Crystal & Space group & Case & Theory & Remark & Result \\
\hline
Cu2InF8 & I422 & - & r2SCAN & - & V/N 12.3 Å³ per atom \\
Ba2Bi2O5 & P21/c & oxygen self-interstitial & r2SCAN with HSE06 band edges & further charges may be stable & trap level Et − Ev (0/2-) 1.42 eV; trap depth Ec − Et (0/2-) 1.52 eV \\
C2H8N6NiS2 & P21/c & - & r2SCAN+rVV10 & - & Vzz(S) 19.0 ×10²¹ V/m²; ηQ(S) 0.36; S quadrupolar coupling constant CQ (absolute value) 31.9 MHz; max. NQR freq. (S) 16.3 MHz \\
LaMgZn & Pmma & - & r2SCAN & - & ε1 at 633 nm -15; imaginary part of the dielectric function at 633 nm 19 \\